Compound, Symmetry, System, Functional, (1−/2−) thermodynamic transition level above the valence band edge [eV], (1−/2−) thermodynamic transition level below the conduction band edge [eV]
Zn₃BeSe₄, P4̄3m, point defect Zn_Se, r2SCAN with HSE06 band edges, 2.80, 0.19